{"formula": "Cd2GeO4", "sg": "I-42m", "xc": "DFT-PBEsol", "cell volume (Z = 2) [Å³]": 225.1, "volume per atom [Å³]": 16.08}
{"formula": "LiNbO3-type ZnSnO3", "sg": "R3c", "xc": "DFT (LDA)", "cell volume (hexagonal axes, Z = 6) [Å³]": 325.0}
{"formula": "CsPdO6I", "sg": "P312", "xc": "MACE-MPA-0+D3(BJ) (machine-learned potential)", "cell volume (9 atoms) [Å³]": 160.1}
{"formula": "Zn2STe", "sg": "P3m1", "xc": "DFT (LDA)", "cell volume [Å³]": 91.58, "number of formula units Z": 1}
{"formula": "CuAsTe3", "sg": "Cmc21", "xc": "DFT-PBEsol", "cell volume (Z = 4) [Å³]": 545.5}
{"formula": "Mo4InAlC2", "sg": "P-6m2", "xc": "DFT (LDA)", "cell volume (8 atoms) [Å³]": 108.0, "volume per atom [Å³]": 13.50}
{"formula": "ScNb3Zr2", "sg": "P-62m", "xc": "r2SCAN+SOC", "cell volume (Z = 1) [Å³]": 124.0, "volume per atom [Å³]": 20.67}
{"formula": "AlB2As3", "sg": "P-6m2", "xc": "PBE+D3(BJ)", "cell volume (12 atoms) [Å³]": 211.1, "volume per atom [Å³]": 17.59}
{"formula": "Ni4SeO3", "sg": "I-42m", "xc": "DFT-PBEsol", "cell volume (Z = 2) [Å³]": 183.7}
{"formula": "Pr2Rh2Cd", "sg": "P4/mbm", "xc": "r2SCAN+rVV10", "cell volume (10 atoms) [Å³]": 225.5, "volume per atom [Å³]": 22.55}
{"formula": "Hf3Ga3AlTl5", "sg": "F222", "xc": "DFT-r2SCAN", "cell volume (Z = 4) [Å³]": 991.7}
{"formula": "SnGeSi2O8", "sg": "Immm", "xc": "DFT-PBEsol", "cell volume [Å³]": 223.4, "number of formula units Z": 2}
{"formula": "ordered HgSe0.125Te0.875", "sg": "P-42m", "xc": "Stillinger-Weber (force field)", "cell volume [Å³]": 527.4, "number of atoms in the cell": 16}
{"formula": "Cr6ZnSi", "sg": "P4/mmm", "xc": "PET-OMat-S (machine-learned potential)", "cell volume (Z = 1) [Å³]": 98.70}
{"formula": "CaMgSn2N4", "sg": "R-3m", "xc": "r2SCAN+rVV10", "cell volume (hexagonal axes, 24 atoms) [Å³]": 289.0, "volume per atom [Å³]": 12.04}
{"formula": "Mo4AlSnC2", "sg": "P-6m2", "xc": "DFT (LDA)", "cell volume [Å³]": 108.7, "number of atoms in the cell": 8, "volume per atom [Å³]": 13.59}